Computed values

Calculations on BaCuN [P42/mmc] with r2SCAN yield a cell volume V of 116.9 Å³ and a number of formula units Z of 2.